Computed values

formula  space group  functional  reflectance trough wavelength [nm]  reflectance R(λ_dip) [%]
Ge1 In2 Te4  No. 121  r²SCAN+rVV10  740  33
Mo1 Pt2  No. 139  r2SCAN  450  57
Ni1 P1 Y1  No. 194  r2SCAN  410  27
Cu1 O12 Sr4 Ti3  No. 229  r2SCAN  540  10
Au2 Ni1 Ta1  No. 99  r2SCAN  460  43
In1 S2 Zr1  No. 156  r²SCAN+rVV10  580  26
Ag5TeS6  C2/m  r2SCAN  720  32
Sc4TiAl3  P4/mmm  r2SCAN  420  49
MgVRhIr  P4mm  r2SCAN  450  54
Si4 Ti2 Y1  No. 71  r2SCAN  410  42
Bi1 Ga2 Mg4  No. 119  r2SCAN  580  61
Ba1 Ni2 Zn1  No. 166  r2SCAN  560  50
Fe2 Mn1  No. 141  r2SCAN  440  52
Cu3 Ir1 Sc4  No. 166  r2SCAN  400  32
LaYRh  P21/c  r2SCAN  470  41
In1 K2 Te2  No. 36  r²SCAN+rVV10  710  21
CuAsTeO6  P-31c  r²SCAN+U  490  10
Cd2 Li4 Sn1  No. 166  r2SCAN  510  34
Ag1 Pt1 Sr4  No. 123  r2SCAN  400  12
In4 Ni3  No. 12  r2SCAN  530  47
Sr4Au5Zn2  P2/m  r2SCAN  480  48
MgNiPdZn  F-43m  r2SCAN  610  56
Cu1 Pd1 Zn2  No. 123  r2SCAN  440  37
ordered ThSb0.8As0.2  No. 166  r²SCAN+rVV10  690  23
C1 Pr1 Rh3  No. 221  r2SCAN  670  49
Sr3Ga3Al  C2/m  r2SCAN  580  49
Ti2AgAu  Pmma  r2SCAN  460  45
Mg1 N1 Y1 Zr2  No. 123  r2SCAN  440  44
TiV2Rh  F-43m  r2SCAN  650  56
Al4 Cu2 Hf3  No. 12  r2SCAN  410  44
As2 Ir2 Sr1  No. 139  r2SCAN  500  35
ScCmO4  No. 123  r2SCAN  410  13